Computed values

1. tetragonal CuCsGeTe3 (P4cc): HSE06 ΔH_f -0.5 eV atom⁻¹
2. CdPd5As (P4/mmm): MACE-MPA-0 (machine-learned potential) ΔH_f -0.4 eV atom⁻¹
3. tetragonal Cr2GeO6 (P42/mnm): r2SCAN ΔH_f -2.0 eV atom⁻¹
4. tetragonal TiCoKO4 (I-4): r2SCAN+U ΔH_f -2.2 eV atom⁻¹
5. orthorhombic AlNi6B3 (Cmc21): r2SCAN ΔH_f -0.3 eV atom⁻¹
6. monoclinic ditellurium pentoxide (P21): r2SCAN+rVV10 ΔH_f -1.1 eV atom⁻¹
7. Al3CoC3 (R-3m), random alloy: r2SCAN ΔH_f 0.1 eV atom⁻¹
8. NpNi2Si2 (I4/mmm): PET-OMat-S (machine-learned potential) ΔH_f -0.6 eV atom⁻¹
9. LiSc2PaSe6 (R3): r2SCAN+rVV10 ΔH_f -1.7 eV atom⁻¹
10. Ba2HgBi2 (Ibam): SevenNet-l3i5 (machine-learned potential) ΔH_f -0.7 eV atom⁻¹
11. monoclinic Al2B4SbPAs4 (Cm): r2SCAN ΔH_f -0.1 eV atom⁻¹
12. orthorhombic InLa2Te (Cmcm): LDA (remark: doubtful: it includes the strain energy of another functional's geometry) ΔH_f -1.0 eV atom⁻¹
13. rhombohedral Ca2SBr2 (R-3m): r2SCAN+rVV10 ΔH_f -2.4 eV atom⁻¹
14. In2Ga3BAs6 (Pmm2): PET-OMat-S (machine-learned potential) ΔH_f -0.1 eV atom⁻¹
15. Ge4SSe2Te (C2/m): r2SCAN+SOC (remark: doubtful: it includes the strain energy of another functional's geometry) ΔH_f -0.1 eV atom⁻¹
16. hexagonal LiC6 (P63/mmc): r2SCAN ΔH_f 0.0 eV atom⁻¹